Computed values

crystal  symmetry  case  method  result  experimental value
orthorhombic Gd4GeO8  Pnma  -  r2SCAN meta-GGA  electrons per atom (filled shells, Gd 5d) 1.2; band centre from the valence band top (filled shells, Gd 5d) -2.49 eV; electrons per atom (filled shells, Gd 4f) 7.1; band centre from the valence band top (filled shells, Gd 4f) -2.30 eV; electrons per atom (filled shells, Ge 4s) 0.5; band centre from the valence band top (filled shells, Ge 4s) -7.14 eV  -
tetragonal Y-Ni-Al compound Y2NiAl8  P4/mmm  -  r2SCAN meta-GGA  reflectance (450 nm) 59 %; reflectance (550 nm) 57 %; reflectance (633 nm) 55 %; reflectance (650 nm) 55 %  -
BaNiAl4  Cmcm  -  r2SCAN meta-GGA  interband ε2 (0.5 eV) 65; interband ε2 (0.75 eV) 54; interband ε2 (1 eV) 43; interband ε2 (1.25 eV) 29; interband ε2 (1.5 eV) 26; interband ε2 (2 eV) 22  -
monoclinic radium strontium selenide (RaSr5Se6)  C2/m  -  r²SCAN+rVV10  formation energy -2.34 eV per atom  -
omega-phase zirconium  -  (0001) facet, 2 Zr termination above Zr  r2SCAN meta-GGA  work function 3.32 eV  Zr (α, P63/mmc): work function 4.05 eV
vivianite-type Co3(PO4)2·8H2O  -  -  r²SCAN+U+rVV10  gap slope with pressure -22.1 meV/GPa; computed gap slope with log volume 1.09 eV; computed least direct gap slope with log volume 0.45 eV; log moment slope with log volume 0.00; hydrostatic bulk modulus 49.2 GPa  -
triclinic Zn2Fe(PO4)2  P-1  -  r²SCAN+U and HSE06  strongest infrared line 973 cm-1; strongest infrared line's intensity 1760 km/mol; total infrared intensity 8243 km/mol; highest polar longitudinal frequency 1294 cm-1  -
orthorhombic iron cobalt selenide (FeCoSe3)  Cmc21  -  DFT-LDA  density of states within about 0.2 eV of the Fermi level 0.511 states/eV per atom  -